[r2SCAN] Al₃Pd₂U (P6/mmm, No. 191): D(E_F) = 0.31 per eV per atom
[r2SCAN] Ca₂MgOSc (P4/mmm, No. 123): D(E_F) = 0.45 per eV per atom
[r2SCAN] Cr₂MnPd₉ (P4/mmm, No. 123): D(E_F) = 1.16 per eV per atom
[r2SCAN] TiPd5Au6 (Cmmm): D(E_F) = 0.45 per eV per atom
[r2SCAN] L10 titanium aluminide: D(E_F) = 0.76 per eV per atom
[r2SCAN] CaF2-type Ga₂Pt: D(E_F) = 0.36 per eV per atom
[r2SCAN] Hf₁₂N₇Zr (R-3, No. 148): D(E_F) = 0.58 per eV per atom
[r2SCAN] Ca2NiAl3 (P63/mmc): D(E_F) = 0.45 per eV per atom
[r2SCAN] Ag₈Al₃Ga₂ (C2/m, No. 12): D(E_F) = 0.25 per eV per atom
[r2SCAN+U] Ba₄Fe₅O₁₅Sr (P4/mmm, No. 123): D(E_F) = 0.16 per eV per atom
[r2SCAN] CFeY (Imma, No. 74): D(E_F) = 0.19 per eV per atom
[r2SCAN] Ni₂SbSnTi₂ (I-42d, No. 122): D(E_F) = 0.59 per eV per atom
[r2SCAN] Rh₇Sn₂Sr₃ (R-3m, No. 166): D(E_F) = 0.82 per eV per atom
[r2SCAN] Ca₂Ni₂Si (Fdd2, No. 43): D(E_F) = 0.38 per eV per atom
[r2SCAN] AlLa₃Rh (C2/m, No. 12): D(E_F) = 0.77 per eV per atom
[r2SCAN] Au₄Mg₃ (I4/mmm, No. 139): D(E_F) = 0.27 per eV per atom
[r2SCAN+rVV10] AgBr₆Ir (C2/m, No. 12): D(E_F) = 0.51 per eV per atom
[r2SCAN] Ga₂Sn₂Zr₅ (Cmce, No. 64): D(E_F) = 0.69 per eV per atom
[r2SCAN] Ge₂InLa₂ (P4/mbm, No. 127): D(E_F) = 0.47 per eV per atom
[r2SCAN] CrNi₆Ti (P-6m2, No. 187): D(E_F) = 0.94 per eV per atom
[r2SCAN] Ni₅P₂Pd (Immm, No. 71): D(E_F) = 0.54 per eV per atom
[r2SCAN] HfPt₂Zn (Fm-3m, No. 225): D(E_F) = 0.43 per eV per atom
[r2SCAN] YMnGa (Pnma): D(E_F) = 0.31 per eV per atom
[r2SCAN] Co₃W (Pm-3m, No. 221): D(E_F) = 0.32 per eV per atom
[r2SCAN] CuLa₂Sn₃ (Fmmm, No. 69): D(E_F) = 0.36 per eV per atom
[r2SCAN] Au₄InSn₅ (Immm, No. 71): D(E_F) = 0.36 per eV per atom
[r2SCAN] Au₄In₄Sr₃ (Immm, No. 71): D(E_F) = 0.36 per eV per atom
[r2SCAN] ZnGa4Al15 (P4/mmm): D(E_F) = 0.35 per eV per atom
[r2SCAN] AgAl₇Ba₂ (P-4m2, No. 115): D(E_F) = 0.35 per eV per atom
[r2SCAN+rVV10] Mn₃Te₈ (R-3, No. 148): D(E_F) = 0.38 per eV per atom
[r2SCAN] Nb₃Ta₈ (C2/m, No. 12): D(E_F) = 1.25 per eV per atom
[r2SCAN+rVV10] As₃BiLa₆Sb₂ (C2/m, No. 12): D(E_F) = 0.069 per eV per atom